C₄H₈Br₂N₄ (P2₁/c) by r2SCAN+rVV10 => Br 4p orbital occupancy per atom 5.4, centroid of the occupied Br 4p PDOS (E_VBM = 0) -1.03 eV
Bi₂Ba₆NS (Fm3̄m) by r2SCAN+rVV10 => Ba 5p orbital occupancy per atom 6.0, barium 5p band centre (filled states only, Fermi level at zero) -14.72 eV, Bi 6s orbital occupancy per atom 1.9, bismuth 6s band centre (filled states only, Fermi level at zero) -10.78 eV, Bi 6p orbital occupancy per atom 4.7, bismuth 6p band centre (filled states only, Fermi level at zero) -2.28 eV
Al₆Ga₂La (P4/mmm) by r2SCAN meta-GGA => La 5d orbital occupancy per atom 2.2, lanthanum 5d band centre (filled states only, Fermi level at zero) -2.42 eV, La 4f orbital occupancy per atom 0.2, lanthanum 4f band centre (filled states only, Fermi level at zero) -1.57 eV, Ga 4s orbital occupancy per atom 1.0, gallium 4s band centre (filled states only, Fermi level at zero) -6.83 eV
Zn₂Na₂KF₇ (I4/mmm) by r2SCAN meta-GGA => K 3p orbital occupancy per atom 6.0, centroid of the occupied K 3p PDOS (E_VBM = 0) -11.02 eV, Zn 3d orbital occupancy per atom 10, centroid of the occupied Zn 3d PDOS (E_VBM = 0) -3.20 eV, F 2p orbital occupancy per atom 5.8, centroid of the occupied F 2p PDOS (E_VBM = 0) -2.70 eV
MnZnCsCl₅ (C2/c) by r2SCAN+U+rVV10 => Cl 3p orbital occupancy per atom 5.7, centroid of the occupied Cl 3p PDOS (E_VBM = 0) -1.94 eV
RbDyS₂O₈ (Pnna) by r2SCAN meta-GGA => O 2p orbital occupancy per atom 4.9, centroid of the occupied O 2p PDOS (E_VBM = 0) -2.67 eV
Sc₅CAs₂ (Pbam) by r2SCAN meta-GGA => Sc 3d orbital occupancy per atom 1.9, scandium 3d band centre (filled states only, Fermi level at zero) -2.02 eV, C 2p orbital occupancy per atom 3.4, carbon 2p band centre (filled states only, Fermi level at zero) -2.66 eV, As 4s orbital occupancy per atom 1.5, arsenic 4s band centre (filled states only, Fermi level at zero) -11.70 eV
HfPdSi (P-62m) by r2SCAN meta-GGA => Hf 5d orbital occupancy per atom 3.1, hafnium 5d band centre (filled states only, Fermi level at zero) -2.73 eV, Pd 4d orbital occupancy per atom 9.2, palladium 4d band centre (filled states only, Fermi level at zero) -4.00 eV, Si 3p orbital occupancy per atom 3.1, silicon 3p band centre (filled states only, Fermi level at zero) -3.55 eV
In₅CoHf (P4/mmm) by r2SCAN meta-GGA => Hf 5d orbital occupancy per atom 3.3, hafnium 5d band centre (filled states only, Fermi level at zero) -2.54 eV, Co 3d orbital occupancy per atom 8.1, cobalt 3d band centre (filled states only, Fermi level at zero) -1.49 eV, In 5s orbital occupancy per atom 1.0, indium 5s band centre (filled states only, Fermi level at zero) -6.30 eV
Ta₄S₉Br₈ (I4mm) by r2SCAN+rVV10 => Ta 5d orbital occupancy per atom 3.7, S 3p orbital occupancy per atom 4.2, Br 4p orbital occupancy per atom 5.3, centroid of the occupied Br 4p PDOS (E_VBM = 0) -2.33 eV
AgMg₄Sr₅ (P4/mmm) by r2SCAN meta-GGA => Ag 4d orbital occupancy per atom 9.9, silver 4d band centre (filled states only, Fermi level at zero) -4.71 eV
Ga₅Rh₄Fe (P4/mmm) by r2SCAN meta-GGA => Ga 4p orbital occupancy per atom 2.1, gallium 4p band centre (filled states only, Fermi level at zero) -4.74 eV
VBa₂H₆ (Fm3̄m) by r2SCAN meta-GGA => Ba 5p orbital occupancy per atom 6.0, centroid of the occupied Ba 5p PDOS (E_VBM = 0) -13.09 eV, V 3d orbital occupancy per atom 4.0, centroid of the occupied V 3d PDOS (E_VBM = 0) -0.82 eV, H 1s orbital occupancy per atom 1.5, centroid of the occupied H 1s PDOS (E_VBM = 0) -2.95 eV
CaLaPt8B2 (P6/mmm) by r2SCAN meta-GGA => La 5d orbital occupancy per atom 2.0, lanthanum 5d band centre (filled states only, Fermi level at zero) -4.07 eV, La 4f orbital occupancy per atom 0.2, lanthanum 4f band centre (filled states only, Fermi level at zero) -3.03 eV, Pt 5d orbital occupancy per atom 9.0, platinum 5d band centre (filled states only, Fermi level at zero) -3.46 eV
Pd₃NiTi₂HfAs₄ (Pm) by r2SCAN meta-GGA => Hf 5d orbital occupancy per atom 3.2, hafnium 5d band centre (filled states only, Fermi level at zero) -3.26 eV, Ti 3d orbital occupancy per atom 2.9, titanium 3d band centre (filled states only, Fermi level at zero) -2.22 eV, Ni 3d orbital occupancy per atom 8.9, nickel 3d band centre (filled states only, Fermi level at zero) -2.11 eV
C₂H₁₄F₂Fe₂N₂O₁₀S₂ (P1̄) by r2SCAN+U+rVV10 => C 2p orbital occupancy per atom 2.8, centroid of the occupied C 2p PDOS (E_VBM = 0) -6.65 eV, O 2p orbital occupancy per atom 5.0, centroid of the occupied O 2p PDOS (E_VBM = 0) -5.05 eV, S 3p orbital occupancy per atom 1.2, centroid of the occupied S 3p PDOS (E_VBM = 0) -8.03 eV